Task: estimate the r2SCAN result for Mn2FeIr9 (P4/mmm).
Answer: stiffness matrix element C11 441 GPa, stiffness matrix element C12 218 GPa, stiffness matrix element C13 216 GPa, stiffness matrix element C33 443 GPa, stiffness matrix element C44 209 GPa and stiffness matrix element C66 221 GPa

Task: estimate the r2SCAN+rVV10 result for monoclinic C6H8CuIN2 (P21/c) (remark: elastically unstable).
Answer: stiffness matrix element C11 21.8 GPa, stiffness matrix element C12 10.2 GPa, stiffness matrix element C13 5.5 GPa, stiffness matrix element C22 26.7 GPa, stiffness matrix element C23 5.3 GPa and stiffness matrix element C33 20.2 GPa

Q: What does r2SCAN+rVV10 give for orthorhombic lanthanum yttrium antimonide (La3YSb2) (Immm)?
A: The stiffness matrix element C44 is 29.3 GPa, the stiffness matrix element C55 is 26.1 GPa and the stiffness matrix element C66 is 44.8 GPa.

Task: estimate the r2SCAN result for monoclinic Sr3LaPt2 intermetallic (C2/m).
Answer: stiffness matrix element C11 42.8 GPa, stiffness matrix element C12 24.4 GPa, stiffness matrix element C13 14.5 GPa, stiffness matrix element C22 47.3 GPa, stiffness matrix element C23 17.1 GPa and stiffness matrix element C33 51.1 GPa

Q: What does r2SCAN give for hexagonal H3O9P3Sc2 (P63/m)?
A: The stiffness matrix element C11 is 22.2 GPa, the stiffness matrix element C12 is 11.0 GPa, the stiffness matrix element C13 is 9.6 GPa, the stiffness matrix element C33 is 105 GPa and the stiffness matrix element C44 is 23.2 GPa.

Task: estimate the r2SCAN+rVV10 result for C6H14Cl3N2NaO8 (P-1).
Answer: stiffness matrix element C24 5.0 GPa, stiffness matrix element C25 0.3 GPa, stiffness matrix element C26 0.6 GPa, stiffness matrix element C34 0.3 GPa, stiffness matrix element C35 -1.1 GPa and stiffness matrix element C36 -0.9 GPa

Q: What does r2SCAN give for rhombohedral zirconium tin carbide (Zr6SnC) (R-3)?
A: The stiffness matrix element C15 is -9.4 GPa.

Task: estimate the r2SCAN result for monoclinic GeO6Si2 (C2/c).
Answer: stiffness matrix element C46 20.5 GPa

Task: estimate the r2SCAN result for hexagonal Ti6MnIn2 intermetallic (P-62m).
Answer: stiffness matrix element C11 169 GPa, stiffness matrix element C12 75.9 GPa, stiffness matrix element C13 57.4 GPa, stiffness matrix element C33 170 GPa and stiffness matrix element C44 60.0 GPa

Q: What does r2SCAN+rVV10 give for triclinic Cd(C2H6OS)2(SCN)2 (P-1)?
A: The stiffness matrix element C45 is 0.9 GPa, the stiffness matrix element C46 is 0.7 GPa and the stiffness matrix element C56 is -1.2 GPa.

Q: What does r2SCAN+U give for monoclinic magnesium iron oxide (Mg3FeO4) (P21/m)?
A: The stiffness matrix element C46 is -1.6 GPa.

Q: What does r2SCAN give for monoclinic AlB4BiGa2O12 (C2)?
A: The stiffness matrix element C11 is 258 GPa, the stiffness matrix element C12 is 179 GPa, the stiffness matrix element C13 is 144 GPa, the stiffness matrix element C22 is 379 GPa, the stiffness matrix element C23 is 139 GPa and the stiffness matrix element C33 is 282 GPa.

Task: estimate the r2SCAN+rVV10 result for monoclinic As2La6SSe3 (C2/m).
Answer: stiffness matrix element C44 77.8 GPa, stiffness matrix element C55 33.7 GPa, stiffness matrix element C66 28.6 GPa, stiffness matrix element C15 23.2 GPa, stiffness matrix element C25 -12.3 GPa and stiffness matrix element C35 -9.9 GPa

Task: estimate the r2SCAN result for cubic Sr2Au6Sn intermetallic (Fm-3m).
Answer: stiffness matrix element C11 106 GPa, stiffness matrix element C12 56.7 GPa and stiffness matrix element C44 6.7 GPa

Task: estimate the r2SCAN result for cubic vanadium gold nitride (V3AuN) (Pm-3m).
Answer: stiffness matrix element C11 361 GPa, stiffness matrix element C12 106 GPa and stiffness matrix element C44 115 GPa

Task: estimate the r2SCAN+rVV10 result for triclinic C14H14Mn2N2O16P2 (P-1).
Answer: stiffness matrix element C45 15.6 GPa, stiffness matrix element C46 -9.0 GPa and stiffness matrix element C56 -12.5 GPa